Computed values

| crystal | symmetry | case | theory | remark | result |
|---|---|---|---|---|---|
| Pd4NiCuSn2 | Pmmm, orthorhombic | - | vdW-DF2 | - | density of states within about 0.4 eV of the Fermi level 0.400 states/eV per atom |
| CaCu2O3 | Pmmn | La substituting for Ca, 1 in 8 | TM | - | density of states within about 0.4 eV of the Fermi level 0.314 states/eV per atom |
| Sr2Al2Sn3 | C2/m | - | rMS-RPBEl | - | density of states within about 0.4 eV of the Fermi level 0.409 states/eV per atom |
| HfV3O8 | Cm, monoclinic | v_V^0 (site 2 of 3), 36-atom supercell | HSE06 | - | density of states within about 0.4 eV of the Fermi level 0.000 states/eV per atom; net spin moment of the cell 4 μB; largest spin moment on one atom 0.847 μB |
| Nb4AgAu3In4 | Imm2, orthorhombic | - | HSE06 | - | density of states within about 0.4 eV of the Fermi level 0.585 states/eV per atom; energy of mixing from NbAuIn and NbAgIn in the P63/mmc structure -1.790 meV/atom |
| GaSn7Si6Ge10 | P1, triclinic | closely spaced dopants | HSE06 | doubtful | density of states within about 0.4 eV of the Fermi level 0.101 states/eV per atom |
| Mo3VS5Se3 | P3m1, trigonal | - | HSE06+D3(BJ) | - | density of states within about 0.4 eV of the Fermi level 0.044 states/eV per atom; spin polarisation near the Fermi level 10.36 %; largest spin moment on one atom 1.126 μB |
| Nb3Ir | Pm-3n, cubic | Si_Ir, 25% Si doping | SCAN | - | density of states within about 0.4 eV of the Fermi level 0.783 states/eV per atom |